Calculated properties

C₂₈H₂₆N₂O₄Ti (C2, no. 5) / r2SCAN+rVV10 / V/N: 9.3 Å3/atom
PrCu₂Si₂ (I4/mmm, no. 139) / r2SCAN+rVV10 / V/N: 16.4 Å3/atom
NaSrZrBiO6 (F-43m) / r²SCAN / V/N: 14.1 Å3/atom
double perovskite LiLa₂NbO₆ / PET-MAD-S 1.6+D3(BJ) (machine-learned potential) / V/N: 12.6 Å3/atom
ZrNi7 (P-6m2) / r²SCAN / V/N: 11.7 Å3/atom
CaRu₂P₂ (I4/mmm, no. 139) / r²SCAN / V/N: 16.2 Å3/atom
MnFeCoSi (F-43m) / r²SCAN / V/N: 10.8 Å3/atom
AgZnSn (C2/m) / r²SCAN / V/N: 20.1 Å3/atom
Sc₆Sb₂PS₃ (C2/m, no. 12) / GGA-PBEsol / V/N: 19.6 Å3/atom
BaAl2TeO6 (P-1) / r²SCAN / V/N: 13.7 Å3/atom
Hf2CuPd (P4mm), 1 + 1 superlattice / r²SCAN / V/N: 17.4 Å3/atom
LaYBiTe (Cm, no. 8) / r2SCAN+D3(BJ)-ATM / V/N: 32.5 Å3/atom
OsBrCl₃ (P2₁/c, no. 14) / r2SCAN+rVV10 / V/N: 25.1 Å3/atom
WCu₃ (Fm3̄m, no. 225), (001) biaxial strain, ε = -1.2% / PET-OMat-S (machine-learned potential) / V/N: 12.8 Å3/atom
Cu₅Si₃ (Cmcm, no. 63) / r²SCAN / V/N: 12.7 Å3/atom
TiMoS₂Se₂ (P6̄m2, no. 187) / r2SCAN+rVV10 / V/N: 19.9 Å3/atom